Simulation summary

With r2SCAN, we obtain for hexagonal europium hydroxide an average volume per atom of 9.1 Å³/atom. With r2SCAN+U+rVV10, we obtain for MnInCl₆ (C2) a magnitude of CQ(In) of 73.6 MHz and a highest In NQR frequency of 12.1 MHz. Calculations on HfFeSn (P6̄2m) with r2SCAN yield a density of states at the Fermi level with spin-orbit coupling of 0.36 per eV per atom. With r2SCAN, we obtain for Rh₃Au₂In₈ (Cmmm) a hyperbolic spectral bandwidth Δ(ħω) of 0.00 eV and a mean interband ε″ (800–2500 nm) of 40. With HSE06, we obtain for Cs2Ag2USe4 (C2/m) a calculated min. direct gap of 2.10 eV. Calculations on YScMg₆ (P4/mmm) with r2SCAN yield an Y 4d PDOS per atom integrated over occupied states of 3.1, an occupied Y 4d band centre relative to EF of -1.38 eV, a Sc 3d PDOS per atom integrated over occupied states of 2.3 and an occupied Sc 3d band centre relative to EF of -1.17 eV. Calculations on HfPd₁₄In (P4/mmm) with r2SCAN yield a zz component of the Hf electric-field-gradient tensor in its principal axis system of -5.55 ×10²¹ V/m², an EFG asymmetry (Hf) of 0.00, a magnitude of CQ(Hf) of 453 MHz, a highest Hf NQR frequency of 97.0 MHz, a zz component of the In electric-field-gradient tensor in its principal axis system of -1.00 ×10²¹ V/m² and an EFG asymmetry (In) of 0.00. Calculations on Cu₂Zn (Cmcm) with r2SCAN yield a lightness in the CIE L*a*b* color space of 93, a CIE 1976 a* coordinate of 0.00, a CIELAB b* (+ yellow, − blue) of 19 and a CIELAB chroma of 19. Calculations on Ti₄Ir₃Zn (Fmmm) with r2SCAN yield a 11 component of the elastic stiffness tensor in Voigt notation of 290 GPa, a 12 component of the elastic stiffness tensor in Voigt notation of 176 GPa, a 13 component of the elastic stiffness tensor in Voigt notation of 143 GPa, a 22 component of the elastic stiffness tensor in Voigt notation of 278 GPa, a 23 component of the elastic stiffness tensor in Voigt notation of 192 GPa and a 33 component of the elastic stiffness tensor in Voigt notation of 273 GPa. Calculations on TlGaGeTe₃ (Cmcm) with r2SCAN+rVV10 yield a zz component of the Tl electric-field-gradient tensor in its principal axis system of 3.66 ×10²¹ V/m², an EFG asymmetry (Tl) of 0.10, a zz component of the Ga electric-field-gradient tensor in its principal axis system of -4.15 ×10²¹ V/m², an EFG asymmetry (Ga) of 0.52, a magnitude of CQ(Ga) of 17.2 MHz and a highest Ga NQR frequency of 8.95 MHz. Calculations on a sheet of TeAsI (P2₁/m) (3 layers) with HISS+SOC yield a surface ionization energy of 5.88 eV. With r2SCAN, we obtain for TiMoCN (R3m) (on the lattice of TiZrCN) a mean density of states in a window of roughly ±0.2 eV centred on EF of 0.433 states/eV per atom and a Fermi velocity averaged over the Fermi surface of 4.534 10⁵ m/s. Calculations on holes in laurite (ruthenium disulfide) with r2SCAN with spin–orbit coupling (remark: The undoped crystal's own electrons and holes change the coefficient by 10 μV/K or more up to 10¹⁸ per cm³ at 600 K and up to 10¹⁹ at 900 K, and the second set's often at heavier doping and lower temperature too. Those values, of which some even have their sign reversed, hang on the gap, and on giving electrons and holes the same relaxation time. r2SCAN usually makes a gap too narrow. HSE06 gives these bands a gap of 1.72 eV) yield an absolute Seebeck coefficient S(T = 900 K) at doping level N = 1e+18 cm⁻³ of -289 μV K⁻¹, an absolute Seebeck coefficient S(T = 900 K) at doping level N = 1e+19 cm⁻³ of 484 μV K⁻¹, an absolute Seebeck coefficient S(T = 900 K) at doping level N = 1e+20 cm⁻³ of 512 μV K⁻¹ and an absolute Seebeck coefficient S(T = 900 K) at doping level N = 1e+21 cm⁻³ of 318 μV K⁻¹. With r2SCAN with spin–orbit coupling, we obtain for holes in BiInS₃ (P2₁/m) (remark: The undoped crystal's own electrons and holes change the coefficient by 10 μV/K or more up to 10¹⁸ per cm³ at 900 K, and the second set's often at heavier doping and lower temperature too. Those values hang on the gap, and on giving electrons and holes the same relaxation time. r2SCAN usually makes a gap too narrow. HSE06 gives these bands a gap of 1.39 eV) an absolute Seebeck coefficient S(T = 300 K) at doping level N = 1e+18 cm⁻³ of 661 μV K⁻¹, an absolute Seebeck coefficient S(T = 300 K) at doping level N = 1e+19 cm⁻³ of 463 μV K⁻¹, an absolute Seebeck coefficient S(T = 300 K) at doping level N = 1e+20 cm⁻³ of 266 μV K⁻¹ and an absolute Seebeck coefficient S(T = 300 K) at doping level N = 1e+21 cm⁻³ of 86 μV K⁻¹. With r2SCAN, we obtain for AgSbSe₂F₆(100) (C2/c) (outermost layer Se, subsurface F, from the bulk band edges) a conduction band minimum below the vacuum level of 4.02 eV. In experiments on Ge (Fd-3m), the longitudinal speed of sound is 5400 m/s and the transverse speed of sound is 3.1 km/s (293 K). In experiments on Ge (diamond, Fd-3m), the Debye temperature is 360 K (mean value). Calculations on germanium (P4₂/mnm) with r2SCAN yield a longitudinal sound speed in the polycrystalline material of 4.871 km/s, an isotropic aggregate VS of 2.867 km/s and a Debye temperature derived from elastic moduli of 319.4 K.